| crystal | symmetry | theory | volume of the conventional unit cell (hexagonal axes, 42 atoms) [Å³] | volume per atom [Å³] |
|---|---|---|---|---|
| AgH3N3C3O3Cl | R3m | DFT-PBEsol | 564.6 | 13.44 |